Simulation summary

V4Pd (Fmmm) (at 12 GPa) was studied in DFT (r2SCAN), where its maximum distance from V to its first-shell neighbors equals 3.037 Å and its relative volume change equals -5.246 %.